[r2SCAN meta-GGA] TaAu [P4/mmm], on the lattice of TaPt: resistivity times mean free path, ρλ (in the basal plane) = 5.830 10⁻¹⁶ Ω m², resistivity times mean free path, ρλ (along c) = 13.03 10⁻¹⁶ Ω m²
[r2SCAN meta-GGA] Ag₂ZnIn [I4̄m2]: resistivity times mean free path, ρλ (in the basal plane) = 10.66 10⁻¹⁶ Ω m², resistivity times mean free path, ρλ (along c) = 12.27 10⁻¹⁶ Ω m²
[r2SCAN meta-GGA] BaSbSi [P6̄m2]: resistivity times mean free path, ρλ (in the basal plane) = 14.80 10⁻¹⁶ Ω m², resistivity times mean free path, ρλ (along c) = 33.50 10⁻¹⁶ Ω m²